First-principles data

Within PBEsol+DMFT, BaTiAs2 in P63/mmc is found to have a largest persistent d-electron local moment in the paramagnet of 0.044 Bohr magnetons, a highest instantaneous on-site magnetic moment of the d electrons of 1.492 Bohr magnetons and a mass enhancement m*/m of 1.093. Within rVV10, gillespite (BaFeSi<sub>4</sub>O<sub>10</sub>) (remark: in its own antiferromagnetic order) is found to have a net magnetic moment μ of 0.00 μ_B/atom. Within r²SCAN, hexagonal Re<sub>6</sub>RhPt in P-6m2 is found to have an Im ε<sub>inter</sub> at ħω = 0.5 eV of 54, an Im ε<sub>inter</sub> at ħω = 0.75 eV of 61, an Im ε<sub>inter</sub> at ħω = 1 eV of 46, an Im ε<sub>inter</sub> at ħω = 1.25 eV of 32, an Im ε<sub>inter</sub> at ħω = 1.5 eV of 30 and an Im ε<sub>inter</sub> at ħω = 2 eV of 26. Fr2MnF4 in I4/mmm was studied in r²SCAN+U, where its CBM effective mass equals 0.38 m0. Within r²SCAN+rVV10 with HSE06 band edges, a RuAl(110) coating on AlF<sub>3</sub>(01−12) is found to have a φ<sub>Bn</sub> of 2.01 eV. a film of cubic TmAu(111) on orthorhombic GeS(100) was studied in r²SCAN+rVV10 (remark: this method failed a lab check: work of separation), where its work of separation (WoS) equals 1.98 J m⁻². Within HSE, a defect pair of Hf-site Mg and Hf-site W (Mg<sub>Hf</sub>–W<sub>Hf</sub>) in HZO in Pc (ordered alloy structure) is found to have a net spin moment at charge +1 of 1 Bohr magnetons, a net spin moment at charge 0 of 0 Bohr magnetons, a net spin moment at charge -1 of 1 Bohr magnetons, a net spin moment at charge -2 of 2 Bohr magnetons and a net spin moment at charge -3 of 3 Bohr magnetons. The (001) face of tetragonal La<sub>2</sub>ZnAl in P4/mmm (outermost layer a half layer of Zn, subsurface La) was studied in r²SCAN, where its surface energy σ equals 1.09 J m⁻². Within r²SCAN with HSE06 band edges, Li on Sr's site in Sr2RhSbO6 in P21/c (in the growth that favours it most) is found to have a formation energy at the VBM for charge state 0 of 3.07 eV and a formation energy at the VBM for charge state -1 of 3.19 eV. Within r²SCAN+rVV10, monoclinic PtTaNbTe<sub>6</sub> in Cm ((001) plane strained biaxially by +1.5%) is found to have an atomic volume of 28.1 Å3/atom. Within r²SCAN with HSE06 band edges, a S monovacancy (V<sub>S</sub>) in tetragonal AgZn<sub>2</sub>InS<sub>4</sub> in I-42m is found to have a zero-phonon line for electron capture in charge state +2 of 1.20 eV and a classical barrier for electron capture by multiphonon emission at a center of charge +2 of 0.01 eV. CaRh2Ge2 in I4/mmm was studied in r²SCAN, where its ω<sub>max</sub> equals 269 cm⁻¹, its centroid of the phonon DOS equals 177 cm⁻¹, its Θ<sub>D</sub> from the first moment of the phonon DOS equals 340 K, its maximum phonon gap equals 26 cm⁻¹, its vibrational zero-point energy equals 32.9 meV per atom and its specific heat at constant volume at 298 K equals 0.298 kJ/(kg K).